crystal; space group; method; result
MgIn; P4/mmm; LDA; unit cell volume (2 atoms) 44.70 Å³
orthorhombic Ti3SnO8; C222, no. 21; AM05; "unit cell volume 292.8 Å³; number of atoms in the cell 24"
orthorhombic AgGaSeTe; I212121, no. 24; BEEF-vdW; unit cell volume (16 atoms) 470.8 Å³
rhombohedral In4Ga3N6As; R3m, no. 160; PBE; "unit cell volume (hexagonal axes, 42 atoms) 680.7 Å³; volume per atom 16.21 Å³"
orthorhombic NbRh3Co3Al; Amm2, no. 38; HSE06; unit cell volume (Z = 2) 203.9 Å³
cubic TlPN2; Fd-3m, no. 227; rVV10; "unit cell volume (32 atoms) 432.4 Å³; volume per atom 13.51 Å³"
BaMg2Al2; Cm; PBE; "unit cell volume 555.7 Å³; number of formula units Z 4"
monoclinic Mg2Cd2Zn2SO5; Cm, no. 8; SevenNet-l3i5 (machine-learned potential); "unit cell volume 361.8 Å³; number of atoms in the cell 24"